Calculated properties

r²SCAN+rVV10 for the defects, against the other code's G0W0 band edges predicts that strontium lanthanum gallium oxide (Sr2LaGa11O20) (space group Cm) has an E_CBM(G0W0) − EF at the n-type doping limit of 1.11 eV.